DFT results

crystal & space group & functional & mean first-shell distance at the S site [angstrom] \\
\hline
GdTaS$_4$ & C2/c & DFT-PBEsol & 2.391 \\